DFT results

formula & space group & functional & result \\
\hline
AgCoMnCl6 & P-31c & r²SCAN+U & unit cell volume (18 atoms) 393.7 Å³ \\
rhombohedral Ta4W & R-3m, rhombohedral & DFT-LDA & unit cell volume (hexagonal axes) 251.5 Å³; number of atoms in the cell 15; volume per atom 16.77 Å³ \\
monoclinic Ti5NbC3 & C2/m, monoclinic & r2SCAN meta-GGA & cell volume V 480.6 Å³; number of formula units Z 4 \\
cubic ZnGa6SiAs8 & F-43m, cubic & r2SCAN meta-GGA & unit-cell volume (Z = 4) 1441 Å³; volume per atom 22.52 Å³ \\
rhombohedral CaTiSb2 & R3m, rhombohedral & MACE-MPA-0 (machine-learned potential) & unit-cell volume (hexagonal axes, Z = 3) 320.6 Å³; volume per atom 26.72 Å³ \\
TiTaAl6 & C2/m & PET-OMat-S (machine-learned potential) & unit-cell volume 254.6 Å³; number of atoms in the cell 16; volume per atom 15.91 Å³ \\
ScI3 & R-3c & r2SCAN meta-GGA & cell volume V (hexagonal axes, Z = 6) 900.5 Å³; volume per atom 37.52 Å³ \\
Ca2TiS4 & Cmm2 & r2SCAN meta-GGA & volume of the conventional unit cell 338.7 Å³; number of atoms in the cell 14 \\
rhombohedral KNbO3 & - & SevenNet-l3i5+D3(BJ) (machine-learned potential) & cell volume V (hexagonal axes) 200.3 Å³; number of atoms in the cell 15 \\
monoclinic Na2Zn3(SeO3)4 & C2/c, monoclinic & r2SCAN meta-GGA & volume of the unit cell (Z = 4) 1193 Å³; volume per atom 14.20 Å³ \\
rhombohedral K4PI & R-3m, rhombohedral & DFT-LDA & volume of the conventional unit cell (hexagonal axes) 704.9 Å³; number of atoms in the cell 18 \\
L12 Pt3Pb & - & WC & cell volume 68.83 Å³; number of formula units Z 1 \\